| crystal | symmetry | functional | Curie–Weiss θ [K] |
|---|---|---|---|
| Cs2NiVS4 | C2/c, monoclinic | r²SCAN+rVV10 | -14 |
| MnAl2I4Br4 | C2/m, monoclinic | r²SCAN+U+rVV10 | -3.0 |
| RbMgCrCl6 | P312 | r²SCAN+U+rVV10 | 2.0 |
| NiTeSe2 | R-3m, rhombohedral | r2SCAN meta-GGA | -73 |
| RbSrMnO4 | P212121, orthorhombic | r²SCAN+U | 4.0 |
| Y6Co2Al | Immm | r2SCAN meta-GGA | 477 |
| La2ZnMoO6 | P-1, triclinic | r²SCAN+U | -1.1 |
| RbLaMnWO6 | P21, monoclinic | r²SCAN+U | -24 |
| NiInGaO4 | Imma, orthorhombic | r²SCAN+U | -18 |
| RaGd2F8 | C2/m | r2SCAN meta-GGA | -0.37 |
| Mn3TeO8 | C2/m, monoclinic | r²SCAN+U+rVV10 | 7.8 |
| V2Ru5SiB2 | P4/mbm, tetragonal | r2SCAN meta-GGA | 150 |
| PbCo2(HPO3)3 | Cm | r²SCAN+U | -16 |